* NaLa(SeO4)2 (space group P-1): r2SCAN meta-GGA principal component of the electric field gradient at the sodium site 0.92 ×10²¹ V/m², quadrupole asymmetry parameter for sodium 0.23, Na NQCC (absolute value) 2.31 MHz, max. NQR freq. (Na) 1.16 MHz, principal component of the electric field gradient at the lanthanum site 11.3 ×10²¹ V/m², quadrupole asymmetry parameter for lanthanum 0.74